First-principles data

## BaLa2NbN4 (space group Cmcm)
DFT (r2SCAN) results
volume: 18.8 Å³/atom

## Ag3CuF8 (space group C222)
DFT (r2SCAN) results
volume: 15.8 Å³/atom